## Y$_2$AlSn (#11)
r2SCAN results
reflectance (450 nm): 40 %
reflectance (550 nm): 43 %
reflectance (633 nm): 42 %
reflectance (650 nm): 42 %